| formula | symmetry | theory | volume of the unit cell (hexagonal axes) [Å³] | number of formula units Z | volume per atom [Å³] |
|---|---|---|---|---|---|
| rhombohedral Cs$_{8}$Au$_{3}$Cl$_{4}$F | R$\bar{3}$m, rhombohedral | r2SCAN+rVV10 | 1968 | 3 | 40.99 |